Calculated properties

La2Pt4CuZn3 (No. 115)
functional: DFT (r2SCAN)
density of electronic states at εF: 0.41 per eV per atom

PbB2O3F2 (P31m)
functional: DFT (r2SCAN)
remark: signs depend on the cell's orientation
electronic part of the linear electro-optic coefficient r33: -0.75 pm/V
electronic part of the linear electro-optic coefficient r13: -0.19 pm/V
electronic part of the linear electro-optic coefficient r11: -0.79 pm/V
electronic part of the linear electro-optic coefficient r51: -0.19 pm/V